Calculated properties

When Sr3CrN3 (P63/m) is calculated with DFT-r2SCAN, the conventional cell volume is 274.6 Å³, the number of atoms in the cell is 14 and the volume per atom is 19.61 Å³.